{"formula": "CuNi5S8", "sg": "F-43m, cubic", "xc": "DFT-r2SCAN", "absorption cross section per particle volume (C_abs/V) for a small sphere immersed in water, 400 to 700 nm [μm²/μm³]": 20, "absorption cross section per particle volume (C_abs/V) for a small sphere immersed in water, 700 to 1350 nm [μm²/μm³]": 5.8}
{"formula": "RbRaUO4", "sg": "I4mm, tetragonal", "xc": "r2SCAN+U", "atomic volume [A^3/atom]": 19}